DFT results

orthorhombic Mg$_{3}$ZnO$_{4}$ (Cmmm)
functional: r2SCAN
unit cell volume (16 atoms): 150.4 Å³

monoclinic LiZr$_{2}$N$_{3}$ (C2/m)
functional: PBEsol
volume of the conventional unit cell (Z = 4): 276.2 Å³

GaVO3 (C2/c)
functional: r2SCAN+U
volume of the conventional unit cell: 433.6 Å³
number of atoms in the cell: 40

tetragonal Ir$_{5}$Zn$_{2}$AlB$_{2}$ (P4/mbm)
functional: r2SCAN
volume of the conventional unit cell (Z = 2): 251.8 Å³
volume per atom: 12.59 Å³

SiS2 (I4/mcm)
functional: LDA
unit cell volume (Z = 4): 287.0 Å³

monoclinic ScHf$_{2}$NbC$_{4}$ (P2/m)
functional: r2SCAN
volume of the unit cell (Z = 1): 96.78 Å³

rhombohedral In$_{5}$P$_{3}$As$_{2}$ (R3m)
functional: PET-OMat-S (machine-learned potential)
unit cell volume (hexagonal axes): 831.2 Å³
number of atoms in the cell: 30

triclinic SnNb$_{2}$SeS$_{4}$ (P$\bar{1}$)
functional: r2SCAN+rVV10
unit cell volume (32 atoms): 694.7 Å³
volume per atom: 21.71 Å³

tetragonal Ti$_{2}$VCoZnSi (P4/nmm)
functional: r2SCAN
unit cell volume (Z = 2): 167.5 Å³
volume per atom: 13.96 Å³

cubic Cd$_{4}$TeS$_{3}$ (Pm$\bar{3}$m)
functional: r2SCAN
volume of the conventional unit cell: 179.7 Å³
number of formula units Z: 1

CaZn3O4 (R3m)
functional: MACE-MPA-0 (machine-learned potential)
cell volume V (hexagonal axes, 24 atoms): 330.6 Å³

orthorhombic CsCu$_{2}$I$_{2}$Br (Cmcm)
functional: r2SCAN+rVV10
volume of the conventional unit cell (Z = 4): 801.6 Å³

tetragonal LiAlPo$_{2}$ (I$\bar{4}$2d)
functional: HSEsol
cell volume V: 514.2 Å³
number of formula units Z: 4

tetragonal IrCuAl$_{4}$ (P4/mmm)
functional: PBEsol
unit-cell volume (Z = 1): 99.26 Å³

orthorhombic K$_{4}$Cu$_{2}$SbAs (Amm2)
functional: r2SCAN+rVV10
unit cell volume: 472.0 Å³
number of atoms in the cell: 16

orthorhombic Ba$_{2}$CaFeO$_{4}$ (Pmmm)
functional: PBEsol
volume of the conventional unit cell (8 atoms): 134.2 Å³